Pd14PtTe [Amm2]; r2SCAN; plasma frequency ωp 2.87 eV; rms band velocity at the Fermi level 1.91 ×10⁵ m/s; ρ0λ product 13.6 ×10⁻¹⁶ Ω m²; minimum plasma frequency 2.14 eV; ħω_p (max) 3.21 eV; ρλ product along the best axis 11.1 ×10⁻¹⁶ Ω m²
perovskite KMgF3 [Pm-3m], interstitial F, in the growth that favours it most; r²SCAN with HSE06 band edges; ΔEf(q = +1) with the Fermi energy at the VBM 1.65 eV; ΔEf(q = 0) with the Fermi energy at the VBM 2.61 eV; ΔEf(q = -1) with the Fermi energy at the VBM 5.88 eV
Mg2MoPt9 [P4/mmm]; r2SCAN; average volume per atom 15 A^3/atom
Pd3Bi [Pmma], (100) face, 21.1-Å-thick slab; r2SCAN; ⟨dNN⟩ 2.832 Å; film thickness measured between the outermost atomic centers 19.05 Å; shortest nearest-neighbor distance 2.791 Å
SrCa2BiN3 [C2/m]; r2SCAN; largest atom-resolved magnetic moment 0.22 μ_B; μ0M 0.00 T; Fermi-level spin polarization magnitude 0.00 %; lowest energy among non-FM spin configurations, referenced to FM -27 meV per magnetic atom
P21/m ZrSe3(001) on Pnma YAlO3(001); r²SCAN+rVV10 with HSE06 band edges; valence band step from YAlO3 to ZrSe3 1.51 eV; conduction band step from YAlO3 to ZrSe3 -4.90 eV
Mg2SeS [I-42d], valence-band holes; r²SCAN + spin-orbit coupling; Seebeck coefficient at 900 K and a carrier concentration of 1e+18 cm⁻³ 810 μV/K; Seebeck coefficient at 900 K and a carrier concentration of 1e+19 cm⁻³ 612 μV/K; Seebeck coefficient at 900 K and a carrier concentration of 1e+20 cm⁻³ 415 μV/K; Seebeck coefficient at 900 K and a carrier concentration of 1e+21 cm⁻³ 222 μV/K
Mg3Ni5O8 [R-3m]; r²SCAN+U and HSE06; clamped-ion dielectric permittivity ε(∞) 4.11; lattice contribution to the permittivity ε_latt 6.68; refractive index 2.03; birefringence 0.015; reflectance R (hν < Eg) 0.115; clamped-ion polarisability 17.9 Å³ per formula unit
Tl4GeS4 [Cc]; r²SCAN and r²SCAN+rVV10; clamped-ion dielectric permittivity ε(∞) 7.69; lattice contribution to the permittivity ε_latt 20.6; refractive index 2.77; birefringence 0.135; reflectance R (hν < Eg) 0.221; clamped-ion polarisability 40.5 Å³ per formula unit
La4ON3 [Pm-3m]; r2SCAN; plasma frequency ωp 3.77 eV; rms band velocity at the Fermi level 7.00 ×10⁵ m/s; ρ0λ product 24.5 ×10⁻¹⁶ Ω m²
HgCd3Te4 [I-42m], interstitial H; DD-RSH-CAM; charge-state transition level (+/-) referenced to the VBM 1.33 eV; charge-state transition level (+/-) under the CBM 0.14 eV
CaSnSiS4 [P21/m]; r²SCAN+rVV10 shifted to the HSE06 gap; theoretical absorption onset relative to the band gap 0.61 eV; photon energy at which the direct absorption coefficient reaches 10 μm⁻¹ 3.52 eV; coefficient of direct absorption for 589 nm light 0.00 per μm; theoretical maximum power conversion efficiency of a 0.5 μm thick solar cell from direct absorption 3.0 %